Computed values

* wurtzite zinc(II) sulfide: DFT-r2SCAN unit cell volume (Z = 2) 77.90 Å³
* Ba3Pt3AlZn2In3 in No. 8: DFT-PBEsol unit cell volume (Z = 2) 619.9 Å³, volume per atom 25.83 Å³
* ordered GaP0.4As0.6 in No. 119: DFT-PBE unit cell volume (20 atoms) 454.9 Å³
* Ca2Al3Si5 in No. 6: DFT-r2SCAN unit cell volume 207.2 Å³, number of formula units Z 1
* Ti3Mo5 in No. 44: EAM (force field) unit cell volume 259.6 Å³, number of formula units Z 2, volume per atom 16.23 Å³
* Rb2LaReN4 in No. 82: DFT-r2SCAN unit cell volume 344.4 Å³, number of atoms in the cell 16
* Ga2AlN3 in No. 6: PET-OMat-S (machine-learned potential) unit cell volume 136.5 Å³, number of atoms in the cell 12, volume per atom 11.38 Å³
* LaTiRh in No. 129: DFT-r2SCAN unit cell volume (Z = 2) 132.9 Å³
* Na2LiMnF5 in No. 46: r2SCAN+U unit cell volume 446.0 Å³, number of formula units Z 4
* CrMoNi8 in No. 83: DFT-HSE06 unit cell volume 108.5 Å³, number of formula units Z 1, volume per atom 10.85 Å³
* Ti15SnO32 in P-4m2: r2SCANh unit cell volume 549.6 Å³, number of atoms in the cell 48
* Ga5NPAs3 in No. 8: PET-OMat-S (machine-learned potential) unit cell volume (Z = 2) 405.4 Å³
* CdCu2ZnO4 in No. 65: SevenNet-0 (machine-learned potential) unit cell volume 171.8 Å³, number of atoms in the cell 16
* Ca2LaYMg4Si4 in C2/m: DFT-HSE06 unit cell volume 540.3 Å³, number of atoms in the cell 24
* VNi5 in No. 65: SevenNet-0 (machine-learned potential) unit cell volume (Z = 2) 131.6 Å³
* SrCaLa2Ag2S6 in No. 6: DFT-PBEsol unit cell volume 282.4 Å³, number of atoms in the cell 12